crystal	symmetry	system	theory	copper heat of solution [eV]	enthalpy of solution of Cu at saturation [eV]	ΔV per Cu atom [Å^3]	heat of solution at saturation minus that from the element [eV]
TaNbN2	Imm2	dilute Cu solute	r²SCAN	2.49	2.49	-1.8	0.00